First-principles data

RbTh2(PO4)3 [C2/c, monoclinic] by r2SCAN → elastic constant (C44) 47.3 GPa, elastic constant (C55) 51.4 GPa, elastic constant (C66) 32.3 GPa, elastic constant (C15) 2.7 GPa, elastic constant (C25) 7.3 GPa, elastic constant (C35) 0.2 GPa